{"compound": "La5O2NS4", "space_group": "C2/m, #12", "system": "antisite oxygen on the nitrogen sublattice (ON), at the defect's most favorable μ limit", "method": "r2SCAN with HSE06 band edges", "remark": "further charges may be stable", "defect formation energy at the valence band maximum (q = +1) [eV]": -1.92, "defect formation energy at the valence band maximum (q = 0) [eV]": 0.31}
{"compound": "Ti2Tb2O5S2", "space_group": "I4/mmm, #139", "system": "hydrogen interstitial (H_i), at the defect's most favorable μ limit", "method": "r2SCAN with HSE06 band edges", "defect formation energy at the valence band maximum (q = +1) [eV]": 0.11, "defect formation energy at the valence band maximum (q = -1) [eV]": 3.61}